Within GGA-PBEsol, CrPd3Rh5 (space group Imm2) is found to have a net moment per formula unit of 0.20 μB.
La3CoGe (space group P21/m) was studied in r²SCAN, where its magnetic moment equals 0.00 μB per formula unit.
Mg3Ag4 (space group R-3) was studied in r²SCAN, where its net magnetic moment equals 0.00 μB per formula unit.
Sc2CoIrSi2 (space group Pmc2_1) was studied in r²SCAN (remark: the magnetic order is undecided), where its M_tot equals 0.00 μB per formula unit.